Simulation summary

* LiFe2N2 (space group P-4m2): r2SCAN unit cell volume 49.80 Å³, number of atoms in the cell 5, volume per atom 9.960 Å³